Calculated properties

1. Ca3In2P4 in Pnnm: r2SCAN specific heat capacity at constant volume cV (T = 298 K) 0.437 J/(g K)
2. UBr2Cl2 in C2/m: r2SCAN+rVV10 specific heat capacity at constant volume cV (T = 298 K) 0.255 J/(g K)
3. ilmenite-type TiSnO3 in R-3: r2SCAN+rVV10 specific heat capacity at constant volume cV (T = 298 K) 0.451 J/(g K)
4. ZnInGaS4 in I-4: r2SCAN specific heat capacity at constant volume cV (T = 298 K) 0.415 J/(g K)
5. K2NiF4-type Cs2CdCl4 in I4/mmm: r2SCAN+rVV10 specific heat capacity at constant volume cV (T = 298 K) 0.326 J/(g K)
6. KV2SbO8 in Pnma: r2SCAN specific heat capacity at constant volume cV (T = 298 K) 0.563 J/(g K)
7. quartz-type BAsO4: r2SCAN specific heat capacity at constant volume cV (T = 298 K) 0.590 J/(g K)
8. CuInF5 in C2/c: r2SCAN specific heat capacity at constant volume cV (T = 298 K) 0.544 J/(g K)
9. LiDyS2 in R-3m: r2SCAN specific heat capacity at constant volume cV (T = 298 K) 0.395 J/(g K)
10. zircon-type SmAsO4: r2SCAN specific heat capacity at constant volume cV (T = 298 K) 0.383 J/(g K)
11. Ba2Y(BO3)2Cl in P21/m: r2SCAN specific heat capacity at constant volume cV (T = 298 K) 0.416 J/(g K)
12. FrLiPo in P4/nmm: r2SCAN+rVV10 specific heat capacity at constant volume cV (T = 298 K) 0.164 J/(g K)
13. RbAgThSe3 in Cmcm: r2SCAN+rVV10 specific heat capacity at constant volume cV (T = 298 K) 0.220 J/(g K)
14. BaAs2O6 in C2/c: r2SCAN specific heat capacity at constant volume cV (T = 298 K) 0.423 J/(g K)
15. PrSF in P4/nmm: r2SCAN specific heat capacity at constant volume cV (T = 298 K) 0.355 J/(g K)
16. Dy(SeO3)Cl in Pnma: r2SCAN specific heat capacity at constant volume cV (T = 298 K) 0.371 J/(g K)